DFT results

CrB-type nickel monoboride (NiB) / PBEsol+DMFT / electronic heat capacity coefficient γ 1.440 mJ/(mol K²)
MgAu6Zn8 (R-3) / DFT-r2SCAN / energy above hull 13 meV/atom / cohesive energy 2.52 eV/atom / states at Fermi level 0.32 per eV per atom / unenhanced Sommerfeld coefficient 11.2 mJ/(mol K²) / density 10.97 g/cm³ / formation energy with spin-orbit coupling -0.266 eV/atom
Cs2 O12 Sr1 V4 (P4/mmm, #123) / DFT-r2SCAN / isochoric heat capacity (50 K) 114 J/(mol K) / isochoric heat capacity (100 K) 207 J/(mol K) / isochoric heat capacity (200 K) 306 J/(mol K) / isochoric heat capacity (298 K) 359 J/(mol K) / isochoric heat capacity (600 K) 431 J/(mol K) / isochoric heat capacity (1000 K) 456 J/(mol K)
LaMgNiSi2 (I-4m2) / DFT-r2SCAN / energy above hull 78 meV/atom / cohesive energy 4.52 eV/atom / states at Fermi level 0.30 per eV per atom / unenhanced Sommerfeld coefficient 3.50 mJ/(mol K²) / density 5.02 g/cm³
Ag2PbAuBr8 (P2/m) / r²SCAN+rVV10 / energy above hull 82 meV/atom / cohesive energy 2.50 eV/atom / states at Fermi level 0.46 per eV per atom / unenhanced Sommerfeld coefficient 13.1 mJ/(mol K²) / density 5.74 g/cm³ / formation energy with spin-orbit coupling -0.383 eV/atom
Ag1 Pt1 Sc2 (Fm-3m, #225) / DFT-r2SCAN / energy above hull 16 meV/atom / cohesive energy 4.97 eV/atom / states at Fermi level 0.62 per eV per atom / unenhanced Sommerfeld coefficient 5.88 mJ/(mol K²) / density 8.78 g/cm³ / formation energy with spin-orbit coupling -0.812 eV/atom
Ga2 Ni4 Sc1 Ti1 (P-6m2, #187) / DFT-r2SCAN / energy above hull 36 meV/atom / cohesive energy 4.67 eV/atom / states at Fermi level 0.73 per eV per atom / unenhanced Sommerfeld coefficient 13.68 mJ/(mol K²) / density 7.11 g/cm³
Al1 Fe1 Ni3 (C2/m, #12) / DFT-r2SCAN / energy above hull 112 meV/atom / cohesive energy 4.68 eV/atom / states at Fermi level 0.78 per eV per atom / unenhanced Sommerfeld coefficient 9.15 mJ/(mol K²) / density 7.63 g/cm³
TaCo5Al4 (P4/mmm) / PBEsol+DMFT / electronic heat capacity coefficient γ 10.81 mJ/(mol K²)
Sc3Pt2Au (P4/mmm) / DFT-r2SCAN / energy above hull 7 meV/atom / cohesive energy 5.64 eV/atom / states at Fermi level 0.57 per eV per atom / unenhanced Sommerfeld coefficient 8.10 mJ/(mol K²) / density 10.94 g/cm³ / formation energy with spin-orbit coupling -1.157 eV/atom
ScB12 (Fm-3m) / DFT-r2SCAN / energy above hull 0.0 meV/atom / cohesive energy 6.25 eV/atom / states at Fermi level 0.08 per eV per atom / unenhanced Sommerfeld coefficient 2.3 mJ/(mol K²) / density 2.86 g/cm³ [experimental value: density 2.836 g/cm³ (cubic, X-ray density)]
As1 Hf4 Ni1 (I422, #97) / DFT-r2SCAN / energy above hull 31 meV/atom / cohesive energy 6.11 eV/atom / states at Fermi level 1.04 per eV per atom / unenhanced Sommerfeld coefficient 14.70 mJ/(mol K²) / density 12.74 g/cm³ / formation energy with spin-orbit coupling -0.619 eV/atom
copper aluminium diselenide (CuAlSe2) (P4$_2$/m, #84) / DFT-PBEsol / lowest optical phonon at the zone centre (negative if imaginary) 43.28 cm⁻¹ / mean linear thermal expansion coefficient at 300 K -12.39 10⁻⁶/K / thermal expansion coefficient across the c axis at 300 K -8.859 10⁻⁶/K / thermal expansion coefficient along the c axis at 300 K -19.45 10⁻⁶/K / mean Grüneisen parameter at 300 K -0.326 / heat capacity at constant pressure at 300 K 92.36 J/(mol K)
α-zinc dichloride (ZnCl2) / r²SCAN+rVV10 / isochoric heat capacity (50 K) 26.7 J/(mol K) / isochoric heat capacity (100 K) 46.2 J/(mol K) / isochoric heat capacity (200 K) 63.9 J/(mol K) / isochoric heat capacity (298 K) 69.3 J/(mol K) / isochoric heat capacity (600 K) 73.5 J/(mol K) / isochoric heat capacity (1000 K) 74.4 J/(mol K) [experimental value: ZnCl2 (phase not stated): heat capacity 71.3 J/(mol K) (298 K)]
C1 N3 Ta3 V1 (P3m1, #156), constrained to the VW$_3$CN$_3$ lattice / PBEsol+DMFT / electronic heat capacity coefficient γ 7.320 mJ/(mol K²)
Cu1 Dy1 Si1 (P6$_3$/mmc, #194) / DFT-r2SCAN / energy above hull 0.0 meV/atom / states at Fermi level 0.37 per eV per atom / unenhanced Sommerfeld coefficient 2.64 mJ/(mol K²) / density 7.64 g/cm³
Cu6 Lu1 O22 Ta7 (C2, #5) / r²SCAN+U, harmonic / ratio of the lowest phonon gap's upper edge to its lower (1 if there is no gap) by r2SCAN+U 1.01 / zero-point energy by r2SCAN+U 63.2 meV per atom / vibrational entropy at 298 K by r2SCAN+U 828 J/(mol K)
ordered Hf$_{1.5}$Zr$_{1.5}$In (Pmmm, #47) / DFT-r2SCAN / energy above hull 6 meV/atom / cohesive energy 5.36 eV/atom / states at Fermi level 0.72 per eV per atom / unenhanced Sommerfeld coefficient 6.80 mJ/(mol K²) / density 9.85 g/cm³ / formation energy with spin-orbit coupling -0.238 eV/atom
Hf1 Ir1 Nb1 Ta1 (F-43m, #216) / PBEsol+DMFT / electronic heat capacity coefficient γ 8.820 mJ/(mol K²)
Ni3Se5O (R3) / PBEsol+DMFT / electronic heat capacity coefficient γ 12.699 mJ/(mol K²)
C3 Mo1 Si2 (P3m1, #156) / PBEsol+DMFT / electronic heat capacity coefficient γ 3.486 mJ/(mol K²)
WTe2 (Pmn21) / r²SCAN+rVV10 / isochoric heat capacity (50 K) 27.3 J/(mol K) / isochoric heat capacity (100 K) 53.7 J/(mol K) / isochoric heat capacity (200 K) 68.4 J/(mol K) / isochoric heat capacity (298 K) 71.7 J/(mol K) / isochoric heat capacity (600 K) 74.1 J/(mol K) / isochoric heat capacity (1000 K) 74.7 J/(mol K)
Co1 Ru2 Sc3 (Cmmm, #65) / PBEsol+DMFT / electronic heat capacity coefficient γ 10.884 mJ/(mol K²)
Co1 Ge1 Ni1 (Pnma, #62) / DFT-r2SCAN / energy above hull 68 meV/atom / cohesive energy 4.53 eV/atom / states at Fermi level 0.55 per eV per atom / unenhanced Sommerfeld coefficient 3.90 mJ/(mol K²) / density 9.17 g/cm³